First-principles data

Compound; Space group; System; Method; Remark; Result
CaSiN2; P212121; B on Si's site; the study of a defect (r2SCAN, against HSE06's band edges, with one trapped carrier's self-interaction removed); -; defect's formation energy in mid-gap, under the growth that favours it 1.89 eV
Cd4TeSe2S; I-42m, No. 121; F at the Te position; HSE06; -; "transition level above valence band (+1/0) 1.54 eV; transition level below conduction band (+1/0) 0.02 eV"
BaNi(SeO4)2; R-3, No. 148; at 300 K; r2SCAN+U; -; "frequency below which heat is carried (50%) 53 cm-1; frequency below which heat is carried (90%) 171 cm-1"
α-Y2TiO5; -; -; HSE06; without LO-TO splitting; highest zone-center phonon frequency 880 cm-1
Y6Au5Zn; Cmmm, No. 65; -; r²SCAN; -; "colour CIELAB (L*) 71; colour CIELAB (a*) 1; colour CIELAB (b*) 6; colour CIELAB (C*) 6"
NaCl-type RhH; -; -; r2SCAN with spin–orbit coupling; -; spin magnetisation 0.53 T
V4W5Mo4; C2/m, No. 12; -; r²SCAN; -; "width of hyperbolic range 0.00 eV; mean interband ε2 from 800 to 2500 nm 40"
BaAl(BO3)F2; P63/m, No. 176; at 600 K; r²SCAN; -; "frequency below which heat is carried (50%) 76 cm-1; frequency below which heat is carried (90%) 464 cm-1"